Simulation summary

- Ta4Ru5Ge in P4/mmm, no. 123: r²SCAN E_hull 93 meV atom⁻¹, E_coh per atom 7.06 eV atom⁻¹, N(E_F) 0.71 per eV per atom, bare electronic specific heat coefficient γ 16.7 mJ/(mol K²), ρ 14.13 g/cc, formation energy E_f calculated with spin–orbit coupling (SOC) -0.351 eV atom⁻¹
- MgNiGe in I4/mmm, no. 139: r²SCAN E_hull 29 meV atom⁻¹, E_coh per atom 3.75 eV atom⁻¹, N(E_F) 0.55 per eV per atom, bare electronic specific heat coefficient γ 3.90 mJ/(mol K²), ρ 5.54 g/cc
- YScPt4Si2 in Amm2, no. 38: r²SCAN E_hull 26 meV atom⁻¹, E_coh per atom 6.23 eV atom⁻¹, N(E_F) 0.26 per eV per atom, bare electronic specific heat coefficient γ 4.96 mJ/(mol K²), ρ 12.13 g/cc, formation energy E_f calculated with spin–orbit coupling (SOC) -1.183 eV atom⁻¹
- Cr4Al13Ge4 in F-43m: r²SCAN E_hull 103 meV atom⁻¹, E_coh per atom 3.68 eV atom⁻¹, N(E_F) 0.19 per eV per atom, bare electronic specific heat coefficient γ 9.2 mJ/(mol K²), ρ 4.27 g/cc
- Ba8AgAu5 in I-4, no. 82: r²SCAN E_hull 11 meV atom⁻¹, E_coh per atom 3.20 eV atom⁻¹, N(E_F) 0.96 per eV per atom, bare electronic specific heat coefficient γ 31.6 mJ/(mol K²), ρ 6.99 g/cc, formation energy E_f calculated with spin–orbit coupling (SOC) -0.609 eV atom⁻¹
- Y2Cu2Au in P4/mbm, no. 127: r²SCAN E_hull 85 meV atom⁻¹, E_coh per atom 4.34 eV atom⁻¹, N(E_F) 0.78 per eV per atom, bare electronic specific heat coefficient γ 9.20 mJ/(mol K²), ρ 8.41 g/cc, formation energy E_f calculated with spin–orbit coupling (SOC) -0.456 eV atom⁻¹
- B2 ZrCo in Pm-3m: r²SCAN E_hull 0.0 meV atom⁻¹, E_coh per atom 5.53 eV atom⁻¹, N(E_F) 0.52 per eV per atom, bare electronic specific heat coefficient γ 2.46 mJ/(mol K²), ρ 7.54 g/cc; vs experimental value: density = 7.7 g/cm³
- MgCoRu2C in P4/mmm, no. 123: r²SCAN E_hull 92 meV atom⁻¹, E_coh per atom 5.28 eV atom⁻¹, N(E_F) 0.70 per eV per atom, bare electronic specific heat coefficient γ 8.20 mJ/(mol K²), ρ 7.97 g/cc
- NaTi3Bi5 in P6/mmm, no. 191: r2SCAN+rVV10 E_hull 42 meV atom⁻¹, E_coh per atom 3.43 eV atom⁻¹, N(E_F) 0.46 per eV per atom, bare electronic specific heat coefficient γ 9.90 mJ/(mol K²), ρ 7.87 g/cc, formation energy E_f calculated with spin–orbit coupling (SOC) -0.223 eV atom⁻¹
- Sr2RhSi in Amm2: r²SCAN E_hull 83 meV atom⁻¹, E_coh per atom 3.98 eV atom⁻¹, N(E_F) 0.46 per eV per atom, bare electronic specific heat coefficient γ 4.32 mJ/(mol K²), ρ 4.56 g/cc
- Zr6PdP2 in P-62m, no. 189: r²SCAN E_hull 87 meV atom⁻¹, E_coh per atom 5.88 eV atom⁻¹, N(E_F) 0.73 per eV per atom, bare electronic specific heat coefficient γ 15.39 mJ/(mol K²), ρ 6.83 g/cc
- Mg8PdZn2 in C2/m, no. 12: r²SCAN E_hull 31 meV atom⁻¹, E_coh per atom 2.06 eV atom⁻¹, N(E_F) 0.27 per eV per atom, bare electronic specific heat coefficient γ 7.0 mJ/(mol K²), ρ 3.36 g/cc
- BaAu6Si2 in P4/mmm, no. 123: r²SCAN E_hull 99 meV atom⁻¹, E_coh per atom 3.84 eV atom⁻¹, N(E_F) 0.25 per eV per atom, bare electronic specific heat coefficient γ 5.31 mJ/(mol K²), ρ 10.92 g/cc, formation energy E_f calculated with spin–orbit coupling (SOC) -0.293 eV atom⁻¹
- ScZrGa2 in Amm2, no. 38: r²SCAN E_hull 19 meV atom⁻¹, E_coh per atom 4.53 eV atom⁻¹, N(E_F) 0.69 per eV per atom, bare electronic specific heat coefficient γ 6.52 mJ/(mol K²), ρ 5.86 g/cc
- Ca3ScPd4 in P4/mmm: r²SCAN E_hull 10 meV atom⁻¹, E_coh per atom 4.06 eV atom⁻¹, N(E_F) 0.45 per eV per atom, bare electronic specific heat coefficient γ 8.48 mJ/(mol K²), ρ 5.96 g/cc
- Cu2PdIn in F-43m, no. 216: r²SCAN E_hull 99 meV atom⁻¹, E_coh per atom 3.76 eV atom⁻¹, N(E_F) 0.32 per eV per atom, bare electronic specific heat coefficient γ 3.00 mJ/(mol K²), ρ 9.87 g/cc
- LaSc8 in I4/mmm, no. 139: r²SCAN E_hull 99 meV atom⁻¹, E_coh per atom 3.92 eV atom⁻¹, N(E_F) 1.16 per eV per atom, bare electronic specific heat coefficient γ 24.48 mJ/(mol K²), ρ 3.49 g/cc
- HfMnRh2 in P4/mmm: r²SCAN E_hull 0.0 meV atom⁻¹, E_coh per atom 5.95 eV atom⁻¹, N(E_F) 0.25 per eV per atom, bare electronic specific heat coefficient γ 2.36 mJ/(mol K²), ρ 11.71 g/cc, formation energy E_f calculated with spin–orbit coupling (SOC) -0.830 eV atom⁻¹
- HfRuIr6 in P4/mmm, no. 123: r²SCAN E_hull 61 meV atom⁻¹, E_coh per atom 7.31 eV atom⁻¹, N(E_F) 0.76 per eV per atom, bare electronic specific heat coefficient γ 14.40 mJ/(mol K²), ρ 20.18 g/cc, formation energy E_f calculated with spin–orbit coupling (SOC) -0.388 eV atom⁻¹
- Ni3C in P6_322, no. 182: r²SCAN E_hull 78 meV atom⁻¹, E_coh per atom 5.32 eV atom⁻¹, N(E_F) 0.59 per eV per atom, bare electronic specific heat coefficient γ 5.60 mJ/(mol K²), ρ 8.17 g/cc; vs experimental value: Ni3C (R-3c): density = 7.95 g/cm³ (298 K)
- La4Ag2N in I4/mmm, no. 139: r²SCAN E_hull 60 meV atom⁻¹, E_coh per atom 4.31 eV atom⁻¹, N(E_F) 0.94 per eV per atom, bare electronic specific heat coefficient γ 15.47 mJ/(mol K²), ρ 6.61 g/cc
- Ba3Pd3Zn8 in Immm, no. 71: r²SCAN E_hull 64 meV atom⁻¹, E_coh per atom 2.53 eV atom⁻¹, N(E_F) 0.47 per eV per atom, bare electronic specific heat coefficient γ 15.4 mJ/(mol K²), ρ 6.74 g/cc
- BaAu6Ge3 in R3, no. 146: r²SCAN E_hull 119 meV atom⁻¹, E_coh per atom 3.61 eV atom⁻¹, N(E_F) 0.44 per eV per atom, bare electronic specific heat coefficient γ 10.5 mJ/(mol K²), ρ 11.52 g/cc, formation energy E_f calculated with spin–orbit coupling (SOC) -0.191 eV atom⁻¹
- MgNi12Ga3 in P4/mmm, no. 123: r²SCAN E_hull 23 meV atom⁻¹, E_coh per atom 4.35 eV atom⁻¹, N(E_F) 0.51 per eV per atom, bare electronic specific heat coefficient γ 19.2 mJ/(mol K²), ρ 8.66 g/cc
- WTcIr2 in Cmcm, no. 63: r²SCAN E_hull 0.0 meV atom⁻¹, E_coh per atom 7.50 eV atom⁻¹, N(E_F) 0.49 per eV per atom, bare electronic specific heat coefficient γ 4.64 mJ/(mol K²), ρ 19.14 g/cc, formation energy E_f calculated with spin–orbit coupling (SOC) -0.373 eV atom⁻¹
- Mg3Ag3Au2 in Pmmm, no. 47: r²SCAN E_hull 43 meV atom⁻¹, E_coh per atom 2.90 eV atom⁻¹, N(E_F) 0.27 per eV per atom, bare electronic specific heat coefficient γ 5.04 mJ/(mol K²), ρ 9.35 g/cc, formation energy E_f calculated with spin–orbit coupling (SOC) -0.331 eV atom⁻¹
- Ca4AsP2 in I-42d: r²SCAN E_hull 68 meV atom⁻¹, E_coh per atom 3.85 eV atom⁻¹, N(E_F) 0.77 per eV per atom, bare electronic specific heat coefficient γ 12.74 mJ/(mol K²), ρ 2.92 g/cc
- Cu2Au6Ge in C2/m, no. 12: r²SCAN E_hull 77 meV atom⁻¹, E_coh per atom 3.53 eV atom⁻¹, N(E_F) 0.31 per eV per atom, bare electronic specific heat coefficient γ 6.57 mJ/(mol K²), ρ 15.67 g/cc, formation energy E_f calculated with spin–orbit coupling (SOC) 0.041 eV atom⁻¹
- Ca2MgSnN in P4/mmm, no. 123: r²SCAN E_hull 81 meV atom⁻¹, E_coh per atom 3.60 eV atom⁻¹, N(E_F) 0.34 per eV per atom, bare electronic specific heat coefficient γ 4.05 mJ/(mol K²), ρ 3.73 g/cc, formation energy E_f calculated with spin–orbit coupling (SOC) -0.822 eV atom⁻¹
- ZrPd6Zn in P4/mmm, no. 123: r²SCAN E_hull 9 meV atom⁻¹, E_coh per atom 4.59 eV atom⁻¹, N(E_F) 0.68 per eV per atom, bare electronic specific heat coefficient γ 12.80 mJ/(mol K²), ρ 10.79 g/cc
- ZrNbAu2Ge4 in P4mm, no. 99: r²SCAN E_hull 109 meV atom⁻¹, E_coh per atom 4.60 eV atom⁻¹, N(E_F) 0.25 per eV per atom, bare electronic specific heat coefficient γ 4.80 mJ/(mol K²), ρ 10.26 g/cc, formation energy E_f calculated with spin–orbit coupling (SOC) -0.293 eV atom⁻¹
- La4Co3 in R-3m, no. 166: r²SCAN E_hull 145 meV atom⁻¹, E_coh per atom 4.19 eV atom⁻¹, N(E_F) 0.35 per eV per atom, bare electronic specific heat coefficient γ 5.81 mJ/(mol K²), ρ 6.93 g/cc